Simulation summary

NiNbZrP [P2₁/m] was studied in DFT-r2SCAN, where its mean interband ε2 from 800 to 2500 nm equals 32.
Within DFT-r2SCAN, BeNb₂Ge [P2₁/m] is found to have a mean interband ε2 from 800 to 2500 nm of 36.
Within DFT-r2SCAN, Pt2ZnGa3 [Pmc21] is found to have a mean interband ε2 from 800 to 2500 nm of 28.
TmPtSn [P-62m] was studied in DFT-r2SCAN, where its mean interband ε2 from 800 to 2500 nm equals 16.
Pd₂CoSe₄ [Imma] was studied in DFT-r2SCAN, where its mean interband ε2 from 800 to 2500 nm equals 29.
Within DFT-r2SCAN, InPd₆Fe [P4/mmm] is found to have a mean interband ε2 from 800 to 2500 nm of 46.
Within DFT-r2SCAN, AuAg₈Pt₂ [C2/m] is found to have a mean interband ε2 from 800 to 2500 nm of 29.
GaSc₄AsTe₂ [P2/m] was studied in DFT-r2SCAN, where its mean interband ε2 from 800 to 2500 nm equals 19.
Ga₂Ru₂Ca₂C [C2/m] was studied in DFT-r2SCAN, where its mean interband ε2 from 800 to 2500 nm equals 26.
PdSr₂P₂ [C2/m] was studied in DFT-r2SCAN, where its mean interband ε2 from 800 to 2500 nm equals 9.1.
Within DFT-r2SCAN, In₈Cu₄La [I4/mmm] is found to have a mean interband ε2 from 800 to 2500 nm of 67.
Sc2Zr2BiAs [I4mm] was studied in DFT-r2SCAN, where its mean interband ε2 from 800 to 2500 nm equals 34.